compound; symmetry; functional; result
La3CuAl4; Pmmn; r2SCAN; "Cu-site Vzz -2.19 ×10²¹ V/m²; quadrupole asymmetry parameter for copper 0.71; absolute value of eQV_zz/h at the copper nucleus 11.7 MHz; highest nuclear quadrupole resonance frequency of copper 6.31 MHz"
orthorhombic ZrRhIrCu; No. 47; r2SCAN; "Zr-site Vzz 2.55 ×10²¹ V/m²; quadrupole asymmetry parameter for zirconium 0.49; absolute value of eQV_zz/h at the zirconium nucleus 10.9 MHz; highest nuclear quadrupole resonance frequency of zirconium 3.12 MHz; Rh-site Vzz -7.39 ×10²¹ V/m²; quadrupole asymmetry parameter for rhodium 0.30"
SnP; P4/mmm; r2SCAN; "Sn-site Vzz -16.5 ×10²¹ V/m²; quadrupole asymmetry parameter for tin 0.00; P-site Vzz 2.85 ×10²¹ V/m²; quadrupole asymmetry parameter for phosphorus 0.00"
orthorhombic CaMgAg; No. 63; r2SCAN; "Ca-site Vzz -0.89 ×10²¹ V/m²; quadrupole asymmetry parameter for calcium 0.60; absolute value of eQV_zz/h at the calcium nucleus 0.878 MHz; highest nuclear quadrupole resonance frequency of calcium 0.181 MHz; Mg-site Vzz 1.37 ×10²¹ V/m²; quadrupole asymmetry parameter for magnesium 0.06"
orthorhombic Y9C4OI8; No. 59; r2SCAN+rVV10; "O-site Vzz -1.26 ×10²¹ V/m²; quadrupole asymmetry parameter for oxygen 0.31; absolute value of eQV_zz/h at the oxygen nucleus 0.777 MHz; highest nuclear quadrupole resonance frequency of oxygen 0.229 MHz"
monoclinic Y4PTe2S; No. 10; r2SCAN+rVV10; "P-site Vzz 0.23 ×10²¹ V/m²; quadrupole asymmetry parameter for phosphorus 0.81; S-site Vzz 0.53 ×10²¹ V/m²; quadrupole asymmetry parameter for sulfur 0.31; absolute value of eQV_zz/h at the sulfur nucleus 0.889 MHz; highest nuclear quadrupole resonance frequency of sulfur 0.452 MHz"
tetragonal La2ScAu2; No. 127; r2SCAN; "La-site Vzz 1.81 ×10²¹ V/m²; absolute value of eQV_zz/h at the lanthanum nucleus 8.99 MHz; highest nuclear quadrupole resonance frequency of lanthanum 1.88 MHz; Sc-site Vzz 1.05 ×10²¹ V/m²; quadrupole asymmetry parameter for scandium 0.00"
rhombohedral YInPo2; No. 166; r2SCAN+rVV10; "Y-site Vzz -0.78 ×10²¹ V/m²; quadrupole asymmetry parameter for yttrium 0.00; In-site Vzz -0.92 ×10²¹ V/m²; quadrupole asymmetry parameter for indium 0.00; absolute value of eQV_zz/h at the indium nucleus 17.1 MHz; highest nuclear quadrupole resonance frequency of indium 2.85 MHz"
trigonal RbAg2SbS4; No. 154; r2SCAN+rVV10; "Rb-site Vzz 2.13 ×10²¹ V/m²; quadrupole asymmetry parameter for rubidium 0.10; absolute value of eQV_zz/h at the rubidium nucleus 6.89 MHz; highest nuclear quadrupole resonance frequency of rubidium 3.45 MHz; Ag-site Vzz -9.91 ×10²¹ V/m²; quadrupole asymmetry parameter for silver 0.41"
orthorhombic NbVRhPt; No. 47; r2SCAN; "Nb-site Vzz -1.68 ×10²¹ V/m²; quadrupole asymmetry parameter for niobium 0.84; absolute value of eQV_zz/h at the niobium nucleus 13.0 MHz; highest nuclear quadrupole resonance frequency of niobium 2.04 MHz; V-site Vzz 0.60 ×10²¹ V/m²"
orthorhombic CuPdF4; No. 30; r2SCAN+U; "Cu-site Vzz 30.6 ×10²¹ V/m²; quadrupole asymmetry parameter for copper 0.12; absolute value of eQV_zz/h at the copper nucleus 163 MHz; highest nuclear quadrupole resonance frequency of copper 81.7 MHz"
trigonal KNaRuF6; No. 163; r2SCAN; "K-site Vzz -0.86 ×10²¹ V/m²; quadrupole asymmetry parameter for potassium 0.33; absolute value of eQV_zz/h at the potassium nucleus 1.26 MHz; highest nuclear quadrupole resonance frequency of potassium 0.641 MHz; Na-site Vzz 0.63 ×10²¹ V/m²; quadrupole asymmetry parameter for sodium 0.04"
hexagonal Hf3Zr3FeTe2; No. 189; r2SCAN; "Hf-site Vzz -14.0 ×10²¹ V/m²; quadrupole asymmetry parameter for hafnium 0.47; absolute value of eQV_zz/h at the hafnium nucleus 1138 MHz; highest nuclear quadrupole resonance frequency of hafnium 238 MHz; Zr-site Vzz -8.51 ×10²¹ V/m²; quadrupole asymmetry parameter for zirconium 0.73"
tetragonal AgGa5Se8; No. 111; r2SCAN+rVV10; "Ag-site Vzz -4.08 ×10²¹ V/m²; quadrupole asymmetry parameter for silver 0.00"
trigonal Tl3IBr2; No. 164; r2SCAN+rVV10; "I-site Vzz 3.08 ×10²¹ V/m²; quadrupole asymmetry parameter for iodine 0.00; absolute value of eQV_zz/h at the iodine nucleus 51.2 MHz; highest nuclear quadrupole resonance frequency of iodine 15.4 MHz; Br-site Vzz -1.34 ×10²¹ V/m²; quadrupole asymmetry parameter for bromine 0.00"
MgAg3Sn2; Cmcm; r2SCAN; "Mg-site Vzz -1.27 ×10²¹ V/m²; quadrupole asymmetry parameter for magnesium 0.52; absolute value of eQV_zz/h at the magnesium nucleus 6.10 MHz; highest nuclear quadrupole resonance frequency of magnesium 1.75 MHz; Sn-site Vzz -8.65 ×10²¹ V/m²; quadrupole asymmetry parameter for tin 0.94"
tetragonal Nb2Ru5SiB2; No. 127; r2SCAN; "Nb-site Vzz 6.45 ×10²¹ V/m²; quadrupole asymmetry parameter for niobium 0.35; absolute value of eQV_zz/h at the niobium nucleus 49.9 MHz; highest nuclear quadrupole resonance frequency of niobium 8.24 MHz; Si-site Vzz 2.49 ×10²¹ V/m²; quadrupole asymmetry parameter for silicon 0.00"
tetragonal ScTiAu4Ga2; No. 123; r2SCAN; "Sc-site Vzz -0.05 ×10²¹ V/m²; quadrupole asymmetry parameter for scandium 0.00; absolute value of eQV_zz/h at the scandium nucleus 0.245 MHz; highest nuclear quadrupole resonance frequency of scandium 0.052 MHz; Ti-site Vzz 0.11 ×10²¹ V/m²; quadrupole asymmetry parameter for titanium 0.00"
orthorhombic LaYRh2Ge4; No. 71; r2SCAN; "Rh-site Vzz -6.97 ×10²¹ V/m²; quadrupole asymmetry parameter for rhodium 0.72"
rhombohedral Rb2SiTe3O12; No. 166; r2SCAN; "Rb-site Vzz 0.98 ×10²¹ V/m²; quadrupole asymmetry parameter for rubidium 0.00; absolute value of eQV_zz/h at the rubidium nucleus 3.15 MHz; highest nuclear quadrupole resonance frequency of rubidium 1.58 MHz; Si-site Vzz -0.33 ×10²¹ V/m²; quadrupole asymmetry parameter for silicon 0.00"
tetragonal TiVMoRh; No. 99; r2SCAN; "Ti-site Vzz 0.15 ×10²¹ V/m²; quadrupole asymmetry parameter for titanium 0.00; absolute value of eQV_zz/h at the titanium nucleus 0.883 MHz; highest nuclear quadrupole resonance frequency of titanium 0.189 MHz; V-site Vzz 0.37 ×10²¹ V/m²; quadrupole asymmetry parameter for vanadium 0.00"
hexagonal Na2AuSn3; No. 194; r2SCAN; "Sn-site Vzz -10.8 ×10²¹ V/m²; quadrupole asymmetry parameter for tin 0.01"
orthorhombic RbIO2F2; No. 29; r2SCAN; "Rb-site Vzz -2.05 ×10²¹ V/m²; quadrupole asymmetry parameter for rubidium 0.87; absolute value of eQV_zz/h at the rubidium nucleus 6.63 MHz; highest nuclear quadrupole resonance frequency of rubidium 3.71 MHz; I-site Vzz -68.0 ×10²¹ V/m²; quadrupole asymmetry parameter for iodine 0.89"
SrPdZnGe2; I-4m2; r2SCAN; "Sr-site Vzz 0.55 ×10²¹ V/m²; quadrupole asymmetry parameter for strontium 0.00; absolute value of eQV_zz/h at the strontium nucleus 4.04 MHz; highest nuclear quadrupole resonance frequency of strontium 0.673 MHz; Pd-site Vzz 0.07 ×10²¹ V/m²; quadrupole asymmetry parameter for palladium 0.00"
tetragonal Sr2Au4Zn3Bi; No. 115; r2SCAN; "Sr-site Vzz -1.94 ×10²¹ V/m²; quadrupole asymmetry parameter for strontium 0.55; absolute value of eQV_zz/h at the strontium nucleus 14.3 MHz; highest nuclear quadrupole resonance frequency of strontium 2.33 MHz; Bi-site Vzz -24.3 ×10²¹ V/m²; quadrupole asymmetry parameter for bismuth 0.00"
rhombohedral Ac6NpO12; No. 148; r2SCAN+U; "Ac-site Vzz -38.2 ×10²¹ V/m²; quadrupole asymmetry parameter for actinium 0.68"
CePSe; C2/m; r2SCAN; "P-site Vzz -11.6 ×10²¹ V/m²; quadrupole asymmetry parameter for phosphorus 0.65"
TiNb2Pd8; C2/m; r2SCAN; "Ti-site Vzz -1.76 ×10²¹ V/m²; quadrupole asymmetry parameter for titanium 0.64; absolute value of eQV_zz/h at the titanium nucleus 10.5 MHz; highest nuclear quadrupole resonance frequency of titanium 2.15 MHz; Nb-site Vzz 1.72 ×10²¹ V/m²; quadrupole asymmetry parameter for niobium 0.21"
monoclinic CuTa2O6; No. 12; r2SCAN+U; "Cu-site Vzz 16.9 ×10²¹ V/m²; quadrupole asymmetry parameter for copper 0.50; absolute value of eQV_zz/h at the copper nucleus 89.7 MHz; highest nuclear quadrupole resonance frequency of copper 46.7 MHz; Ta-site Vzz -18.1 ×10²¹ V/m²; quadrupole asymmetry parameter for tantalum 0.87"
rhombohedral Rb2K2HgAs2; No. 166; r2SCAN+rVV10; "Rb-site Vzz 6.99 ×10²¹ V/m²; quadrupole asymmetry parameter for rubidium 0.00; absolute value of eQV_zz/h at the rubidium nucleus 22.6 MHz; highest nuclear quadrupole resonance frequency of rubidium 11.3 MHz; K-site Vzz 0.41 ×10²¹ V/m²; quadrupole asymmetry parameter for potassium 0.00"
rhombohedral BaCaPdAl; No. 160; r2SCAN+rVV10; "Ba-site Vzz -9.11 ×10²¹ V/m²; quadrupole asymmetry parameter for barium 0.00; absolute value of eQV_zz/h at the barium nucleus 52.0 MHz; highest nuclear quadrupole resonance frequency of barium 26.0 MHz; Ca-site Vzz 0.25 ×10²¹ V/m²; quadrupole asymmetry parameter for calcium 0.00"
monoclinic Sc2Mo4Ni3C3; No. 15; r2SCAN; "Sc-site Vzz 2.70 ×10²¹ V/m²; quadrupole asymmetry parameter for scandium 0.46; absolute value of eQV_zz/h at the scandium nucleus 14.4 MHz; highest nuclear quadrupole resonance frequency of scandium 3.01 MHz"